Calculated properties

We ran r2SCAN, against HSE06's band edges on the P_S defect in NaLaS2O8 [P-1] and found that its defect's deepest level, from the nearer band edge is 2.10 eV, its defect's acceptor level, above the valence-band top is 2.10 eV, its defect's classical barrier to capture is 2.33 eV and its peak energy of the acceptor's emission is 3.83 eV. When interstitial H in Ag2GeTe2S [Cmc21] is calculated with r2SCAN+rVV10, against HSE06's band edges, the defect's deepest level, from the nearer band edge is 0.21 eV, the defect's donor level, below the conduction-band bottom is 0.47 eV, the defect's acceptor level, above the valence-band top is 0.21 eV and the formation energy of interstitial H⁺ at the valence-band top is 1.10 eV. When the Cu_i defect in ordered Ba0.25Sr0.75TiO3 [I4mm] is calculated with r2SCAN, against HSE06's band edges, the defect's deepest level, from the nearer band edge is 1.27 eV. When the H_i defect in BeLiSb [P4/nmm] is calculated with a hydrogen-like model (on r2SCAN's band mass) (remark: a hydrogen-like estimate), the defect's deepest level, from the nearer band edge is 0.01 eV and the defect's acceptor level, above the valence-band top is 0.01 eV.